Computed values

Crystal & Space group & Functional & Remark & Result \\
\hline
Co$_{6}$Zn$_{2}$CdSi$_{3}$ & Cmmm & SevenNet-0 (machine-learned potential) & - & unit cell volume 288.9 Å³; number of formula units Z 2 \\
MgLaNO & P4/mmm & r²SCAN+rVV10 & - & unit cell volume (4 atoms) 60.85 Å³ \\
Ag$_{2}$CuMnO$_{4}$ & P2/m & r²SCAN+U & - & unit cell volume 94.96 Å³; number of formula units Z 1 \\
Sr$_{3}$AlO & Pm$\bar{3}$m & PBEsol & - & unit cell volume (5 atoms) 133.5 Å³ \\
Ba3Sn2O7 & Cmmm & rigid-ion Morse (force field) & - & unit cell volume (Z = 2) 360.3 Å³ \\
GaSc$_{3}$N$_{4}$ & Cmmm & PBE & - & unit cell volume 177.8 Å³; number of formula units Z 2; volume per atom 11.11 Å³ \\
Nb & Fd$\bar{3}$m & HSE06 & - & unit cell volume 444.4 Å³; number of atoms in the cell 24; volume per atom 18.52 Å³ \\
Mg2SnSiP4 & I-4 & r2SCAN & - & unit cell volume 365.3 Å³; number of formula units Z 2 \\
PbGe & F$\bar{4}$3m & MS2 & - & unit cell volume 249.2 Å³; number of formula units Z 4; volume per atom 31.15 Å³ \\
Sr2Zn6Ge3 & P-62m & r2SCAN & - & unit cell volume (Z = 1) 218.4 Å³ \\
Eu$_{3}$MgSi$_{2}$O$_{8}$ & P2$_{1}$/c & r2SCAN & - & unit cell volume (Z = 4) 712.9 Å³ \\
Cs$_{2}$Ca$_{2}$AsSb & P4mm & r2SCAN & - & unit cell volume 243.1 Å³; number of atoms in the cell 6 \\
B$_{2}$NP & P$\bar{6}$m2 & optB88-vdW & - & unit cell volume 49.71 Å³; number of formula units Z 1 \\
RbAgCl$_{2}$ & P4/nmm & PBEsol & - & unit cell volume (8 atoms) 228.9 Å³; volume per atom 28.61 Å³ \\
Fe3PtNi3 & I4mm & PET-OMat-S (machine-learned potential) & doubtful: it relaxed to a cell whose proportions differ from the given one's by over 8% & unit cell volume (Z = 2) 168.4 Å³; volume per atom 12.03 Å³ \\
MnNbP2O6 & P-1 & r²SCAN+U+rVV10 & - & unit cell volume (Z = 8) 983.2 Å³; volume per atom 12.29 Å³ \\
La$_{2}$ThScNi$_{4}$ & P2$_{1}$/m & r2SCAN & - & unit cell volume 335.0 Å³; number of atoms in the cell 16 \\
K$_{2}$CoFeF$_{7}$ & Imma & PBE+U & - & unit cell volume 665.3 Å³; number of formula units Z 4 \\
MgYIr$_{2}$Ga$_{2}$ & P$\bar{3}$m1 & r²SCAN+rVV10 & - & unit cell volume (6 atoms) 104.4 Å³ \\
MnCo & Pmma & mBEEF & - & unit cell volume 39.47 Å³; number of formula units Z 2; volume per atom 9.867 Å³ \\
CoAuAs$_{2}$S$_{2}$ & P2$_{1}$ & PBE & - & unit cell volume 207.3 Å³; number of atoms in the cell 12 \\
Al$_{4}$N$_{3}$P & Pm & r2SCAN & - & unit cell volume 99.83 Å³; number of atoms in the cell 8 \\
fluorite-type CoF$_{2}$ & - & r²SCAN+rVV10 & - & unit cell volume (12 atoms) 121.0 Å³; volume per atom 10.08 Å³ \\
Hf$_{2}$Zr$_{3}$VN$_{6}$ & P$\bar{6}$2m & HSE06 & - & unit cell volume (12 atoms) 136.5 Å³ \\